According to r²SCAN+rVV10, La2SbSe5 (space group Pbam) has a permittivity at 633 nm (ε1) of 14 and a permittivity at 633 nm (ε2) of 8.2.